Simulation summary

crystal; space group; functional; volume [Å³/atom]
Cu2AmO2(PO4)2; C2/m; r2SCAN meta-GGA; 13.1